Simulation summary

Q: What does r2SCAN give for KCuAu2S2 [#15]?
A: The unit cell volume (24 atoms) is 611.8 Å³ and the volume per atom is 25.49 Å³.

Q: What does r2SCAN give for Zr2TiNi3PdAs4 [Pm]?
A: The unit cell volume is 176.0 Å³ and the number of atoms in the cell is 11.

Task: estimate the PBE result for TlBiF4 [P3121].
Answer: unit cell volume (18 atoms) 347.4 Å³

Q: What does PBE give for CrN [I4/mmm]?
A: The unit cell volume is 35.38 Å³, the number of atoms in the cell is 4 and the volume per atom is 8.846 Å³.

Q: What does HSE06+D3 give for Zr3Br2Cl4 [#156]?
A: The unit cell volume is 209.2 Å³, the number of atoms in the cell is 9 and the volume per atom is 23.24 Å³.

Q: What does LDA give for ordered W0.5Mo0.5S2 [#31]?
A: The unit cell volume is 205.6 Å³, the number of atoms in the cell is 12 and the volume per atom is 17.13 Å³.

Q: What does PBEsol give for In2AlSb3 [#156]?
A: The unit cell volume (6 atoms) is 196.3 Å³.

Task: estimate the HSE06 result for V2CoIrSi2 [#115].
Answer: unit cell volume 169.0 Å³ and number of atoms in the cell 12